DFT results

Formula	Symmetry	Theory	Lowest zone-center optical phonon frequency (MLIP, imaginary shown as negative) [cm-1]	Highest zone-centre mode wavenumber from an ML force field neglecting LO/TO splitting [cm-1]	Lowest vibrational wavenumber among modes that double the unit cell (machine-learned force field, negative when imaginary) [cm-1]	Largest imaginary phonon frequency from a machine-learning potential (given as negative, 0 if none) [cm-1]	Maximum phonon frequency (machine-learning potential) [cm-1]	First moment of the normalised phonon DOS from a machine-learned potential [cm-1]
RbSr2AsI2	P-3m1, #164	PET-MAD, harmonic, on a structure that the potential relaxed and DFT didn't	46	170	28	0	182	92